{"compound": "tetragonal BaMgGeBi", "space_group": "I4/mmm, no. 139", "method": "r²SCAN+rVV10", "density [g/cm3]": 5.96, "signed distance to the hull of all other phases (positive above) [meV atom⁻¹]": 188, "cohesive energy [eV atom⁻¹]": 3.21, "total density of states (TDOS) at E_F [per eV per atom]": 0.64}
{"compound": "rhombohedral Lu3InO6", "space_group": "R-3, no. 148", "method": "DFT (r2SCAN)", "density [g/cm3]": 8.89, "signed distance to the hull of all other phases (positive above) [meV atom⁻¹]": 18, "cohesive energy [eV atom⁻¹]": 6.58}